compound	symmetry	theory	remark	total spin moment [μB per formula unit]
Mn6P2Se3	R-3m	r2SCAN+rVV10	-	0.00
NpAu2Si2	I4/mmm	LDA	other calculations of this phase find no net moment	3.94
Cs2Ru3Ir3P5	I-4m2	r2SCAN+rVV10	-	0.00
Ba2Rh3In	P63/mmc	r²SCAN	-	0.00
Li3Mg2Pt3CdBi3	I-4m2	r²SCAN	-	0.00
stillwellite-type BaBAsO5	-	r²SCAN	-	0.00
ScNi4In	F-43m	r²SCAN	-	0.00
KBa2InTe3	R3m	r2SCAN+rVV10	-	0.00
aluminate sodalite Cd4Al6O12Te	-	HSE06	-	0.00
Cs4CuAlTe4	I222	r²SCAN	-	0.00
GdV2O4	Fddd	r2SCAN+U	-	0.00
γ′-Fe3NiN	-	r²SCAN	-	8.87
CdInTeI	R3m	r2SCAN+rVV10	-	0.00
rhenium trioxide	Pnma	PBE	-	0.00
NaPuO(AsO4)	C2/c	r2SCAN+U	-	4.0
MnRuZn4	P4/mmm	HSE06	doubtful: the cell isn't fully relaxed; another spin order may be lower	4.85